| Compound | Space group | System | Theory | Result |
|---|---|---|---|---|
| La2Mg15Ag2 | R-3m | - | DFT-r2SCAN | hyperbolic window width 0.00 eV; average interband contribution to Im(ε) in the 800–2500 nm range 51 |
| Ca2PtGaO6 | R-3 | at 4 GPa | MACE-MPA-0 (machine-learned potential) | softest optical mode frequency at q = 0 (negative if unstable) -61.80 cm-1 |